According to r2SCAN, La5RuPb3 [P63/mcm] has a mass density of 8.03 g/cc. According to r2SCAN, FeMn<sub>3</sub>Si<sub>6</sub> [Pcc2] (no spin) has a mass density of 5.37 g/cc, a cohesive energy E<sub>c</sub> of 4.29 eV atom⁻¹ and an electronic DOS g(E<sub>F</sub>) of 0.832 per eV per atom. At the r2SCAN level, Zr4CoP [P4/mcc] shows a mass density of 6.78 g/cc. According to r2SCAN, Ta<sub>2</sub>LaNaO<sub>7</sub> [Ima2] has a mass density of 7.20 g/cc and a cohesive energy E<sub>c</sub> of 6.91 eV atom⁻¹.